When free holes in Cu2SiTe2Se (Cmc21) is calculated with r2SCAN with spin–orbit coupling (remark: The undoped crystal's own electrons and holes change the coefficient by 10 μV/K or more up to 10¹⁹ per cm³ at 600 K and up to 10²⁰ at 900 K, and the second set's often at heavier doping and lower temperature too. Those values, of which some even have their sign reversed, hang on the gap, and on giving electrons and holes the same relaxation time. r2SCAN usually makes a gap too narrow. HSE06 gives these bands a gap of 0.94 eV), the Seebeck coefficient at 600 K (doping 1e+18 per cm³) is 89 μV/K, the Seebeck coefficient at 600 K (doping 1e+19 per cm³) is 427 μV/K, the Seebeck coefficient at 600 K (doping 1e+20 per cm³) is 263 μV/K and the Seebeck coefficient at 600 K (doping 1e+21 per cm³) is 95 μV/K. When Nb3VMo8 (Immm) is calculated with DFT (r2SCAN), the states at the Fermi level per eV per atom of its element (Nb 4d) is 0.38, the states at the Fermi level per eV per atom of its element (V 3d) is 0.70 and the states at the Fermi level per eV per atom of its element (Mo 4d) is 0.35. We ran the study of doping limits (r2SCAN+rVV10, against HSE06's band edges) on silver tetrathioarsenate (Ag3AsS4) (Pmn21) and found that its p-type doping limit above the valence-band top is 0.27 eV. When Ti2CN4 (P-3m1) is calculated with DFT (r2SCAN) (remark: without LO-TO splitting), the highest zone-center phonon is 2130 cm⁻¹.